Simulation summary

Calculations on Sc$_{11}$Cu$_{4}$Al$_{9}$ in #65 with DFT (r2SCAN) yield an average Bader volume of Sc of 12.2 Å^3, an average Bader volume of Cu of 21.7 Å^3 and an average Bader volume of Al of 24.3 Å^3.

Calculations on a native nitrogen interstitial (N$_\text{i}$) in Li$_{8}$N$_{2}$Te in #109 with r2SCAN with HSE06 band edges yield a (2+/+) CTL above the VBM of 0.24 eV, a (2+/+) CTL below the CBM of 3.15 eV, a (+/0) CTL above the VBM of 1.51 eV, a (+/0) CTL below the CBM of 1.88 eV, a (0/−) CTL above the VBM of 2.28 eV and a (0/−) CTL below the CBM of 1.11 eV.

Calculations on a native zirconium interstitial (Zr$_\text{i}$) in Hf$_{3}$ZrS$_{8}$ in #166 with r2SCAN+rVV10 with HSE06 band edges (remark: further charges may be stable) yield a number of unpaired spins in charge state +4 of 0.00 and a number of unpaired spins in charge state +3 of 1.

With r2SCAN+U, we obtain for RbBe$_{2}$CrF$_{8}$ in #148 an average QTAIM charge of Rb of 0.93 e, an average QTAIM charge of Be of 1.78 e, an average QTAIM charge of Cr of 2.11 e and an average QTAIM charge of F of -0.83 e.